Simulation summary

crystal; symmetry; system; functional; result
Pd1 Si1 Sr1; P2₁3; -; r2SCAN+DMFT at 600 K with a fixed double counting; magnetic-ion contribution to the states at the poorer edge of the DMFT gap (0 if there is no gap or a wide band sets it) 0.00 %
Fe5 Ni4 Si4 Sr1; I4/mcm; double counting: fixed, bands: pbesol, kelvin: 600; PBEsol+DMFT at 600 K with a fixed double counting; magnetic-ion contribution to the states at the poorer edge of the DMFT gap (0 if there is no gap or a wide band sets it) 0.00 %
layered perovskite Sr₂RuO₄; -; double counting: following, bands: pbesol, kelvin: 300; PBEsol+DMFT at 300 K; magnetic-ion contribution to the states at the poorer edge of the DMFT gap (0 if there is no gap or a wide band sets it) 0.00 %
Rb3FeO3; C2/m; double counting: following, kelvin: 600; PBEsol+DMFT at 600 K; magnetic-ion contribution to the states at the poorer edge of the DMFT gap (0 if there is no gap or a wide band sets it) 0.00 %
Ti3Al; P63/mmc; -; r2SCAN+DMFT at 600 K with a fixed double counting; magnetic-ion contribution to the states at the poorer edge of the DMFT gap (0 if there is no gap or a wide band sets it) 0.00 %
Al1 Fe1 Mn1; I4mm; double counting: fixed, kelvin: 600; r2SCAN+DMFT at 600 K with a fixed double counting; magnetic-ion contribution to the states at the poorer edge of the DMFT gap (0 if there is no gap or a wide band sets it) 0.00 %
Ni5 Pt2; P4/mmm; double counting: fixed, bands: r2scan, kelvin: 600; r2SCAN+DMFT at 600 K with a fixed double counting; magnetic-ion contribution to the states at the poorer edge of the DMFT gap (0 if there is no gap or a wide band sets it) 0.00 %
Cu1 Mn1 S4; P2₁/c; double counting: fixed, bands: r2scan, kelvin: 600; r2SCAN+DMFT at 600 K with a fixed double counting; "magnetic-ion contribution to the states at the poorer edge of the DMFT gap (0 if there is no gap or a wide band sets it) 0.00 %; mean long-time local moment on manganese in dynamical mean-field theory 3.48 μB"
MgTi4N5; Immm; -; r2SCAN+DMFT at 600 K; magnetic-ion contribution to the states at the poorer edge of the DMFT gap (0 if there is no gap or a wide band sets it) 0.00 %
Al1 Cr1 V1; I4mm; double counting: fixed, bands: r2scan, kelvin: 600; r2SCAN+DMFT at 600 K with a fixed double counting; magnetic-ion contribution to the states at the poorer edge of the DMFT gap (0 if there is no gap or a wide band sets it) 0.00 %
Al5 Mn1 Nb2; P4̄m2; double counting: fixed, bands: r2scan, kelvin: 600; r2SCAN+DMFT at 600 K with a fixed double counting; magnetic-ion contribution to the states at the poorer edge of the DMFT gap (0 if there is no gap or a wide band sets it) 0.00 %
Sc3FeC4; Immm; double counting: fixed, bands: r2scan, kelvin: 600; r2SCAN+DMFT at 600 K with a fixed double counting; magnetic-ion contribution to the states at the poorer edge of the DMFT gap (0 if there is no gap or a wide band sets it) 0.00 %
BaAg2MnV2O8; P-3; -; PBEsol+DMFT at 600 K; magnetic-ion contribution to the states at the poorer edge of the DMFT gap (0 if there is no gap or a wide band sets it) 1 %
monoclinic FeNbO4; P2/c; -; PBEsol+DMFT at 600 K; magnetic-ion contribution to the states at the poorer edge of the DMFT gap (0 if there is no gap or a wide band sets it) 8 %
B3 Co3 Mn2 V1; Pmma; double counting: fixed, bands: r2scan, kelvin: 600; r2SCAN+DMFT at 600 K with a fixed double counting; magnetic-ion contribution to the states at the poorer edge of the DMFT gap (0 if there is no gap or a wide band sets it) 0.00 %
Ga3 Sb3 Ti10; Fmm2; u: 4.1, double counting: fixed, bands: r2scan, kelvin: 600; r2SCAN+DMFT at 600 K with U = 4.1 eV and a fixed double counting; magnetic-ion contribution to the states at the poorer edge of the DMFT gap (0 if there is no gap or a wide band sets it) 0.00 %
L21 Co₂NbGa; -; double counting: fixed, kelvin: 600; r2SCAN+DMFT at 600 K with a fixed double counting; magnetic-ion contribution to the states at the poorer edge of the DMFT gap (0 if there is no gap or a wide band sets it) 0.00 %
Co8 Fe1; I4/mmm; double counting: fixed, bands: pbesol, kelvin: 600; PBEsol+DMFT at 600 K with a fixed double counting; magnetic-ion contribution to the states at the poorer edge of the DMFT gap (0 if there is no gap or a wide band sets it) 0.00 %
KBaFeRu3As4; Pmm2; double counting: fixed, bands: r2scan, kelvin: 600; r2SCAN+DMFT at 600 K with a fixed double counting; magnetic-ion contribution to the states at the poorer edge of the DMFT gap (0 if there is no gap or a wide band sets it) 0.00 %
YMn2Si2C; P4/mmm; double counting: fixed, bands: r2scan, kelvin: 600; r2SCAN+DMFT at 600 K with a fixed double counting; magnetic-ion contribution to the states at the poorer edge of the DMFT gap (0 if there is no gap or a wide band sets it) 0.00 %
Fe1 Ge2 Mn3; Amm2; double counting: fixed, bands: r2scan, kelvin: 600; r2SCAN+DMFT at 600 K with a fixed double counting; magnetic-ion contribution to the states at the poorer edge of the DMFT gap (0 if there is no gap or a wide band sets it) 0.00 %
Co2 Pd1 Ta1; R3̄m; double counting: fixed, kelvin: 600; PBEsol+DMFT at 600 K with a fixed double counting; magnetic-ion contribution to the states at the poorer edge of the DMFT gap (0 if there is no gap or a wide band sets it) 0.00 %
Co1 Hf8 Pd9 Sn8; F4̄3m; double counting: fixed, bands: r2scan, kelvin: 600; r2SCAN+DMFT at 600 K with a fixed double counting; magnetic-ion contribution to the states at the poorer edge of the DMFT gap (0 if there is no gap or a wide band sets it) 0.00 %
Lu1 Mn4 Y1; F4̄3m; double counting: fixed, bands: pbesol, kelvin: 600; PBEsol+DMFT at 600 K with a fixed double counting; magnetic-ion contribution to the states at the poorer edge of the DMFT gap (0 if there is no gap or a wide band sets it) 0.00 %